Crystal; Symmetry; Theory; DOS(EF) [per eV per atom]
Ba4SbI3; P2/c; r²SCAN+rVV10; 0.49
PtRhSc2; P4/mmm; r2SCAN; 0.47
FeMnN2; R3m; r2SCAN; 0.38
ZnPtNb; Immm; r2SCAN; 0.34
V4W3Ru; Pmmm; r2SCAN; 0.43
CuPt4Y2Ge3; P-4m2; r2SCAN; 0.47
AlRu4Ti3; Pmmm; r2SCAN; 0.29
NiAsP; P213; r2SCAN; 0.14
BaSrCu2Sn4; Amm2; r2SCAN; 0.38
Ag2AlF6; P21/c; r2SCAN; 0.19
Sn4ZnPd3Y2; P-4m2; r2SCAN; 0.38
AlMg2La3; P-3m1; r2SCAN; 0.98
Au6Cu5Ni; Immm; r2SCAN; 0.33
MgIr6Al5; Immm; r2SCAN; 0.10
CuRh4Nb3; Pmma; r2SCAN; 0.62
BiBa5I5; C2/m; r²SCAN+rVV10; 0.43
Mn4CuS8; F-43m; r2SCAN; 0.32
TaTi3C4; Pm-3m; r2SCAN; 0.21
Ti2GaC MAX phase; P63/mmc; r2SCAN; 0.31
AlZn2Zr2; P4/mbm; r2SCAN; 0.56
GaHf4PN2; P-6m2; r2SCAN; 0.30
BiAgPd5; P4/mmm; r2SCAN; 0.55
GaCuBaGe2; I-4m2; r2SCAN; 0.18
Pd2CuAu6; C2/m; r2SCAN; 0.28